First-principles data

r2SCAN+rVV10 gives glassy 56.5Al2O3–15.7P2O5–13B2O3–14.8SiO2 (mol%) (remark: a learned potential made the glass) a high-frequency relative permittivity (ε_∞) of 2.54 and a static dielectric constant of 6.75.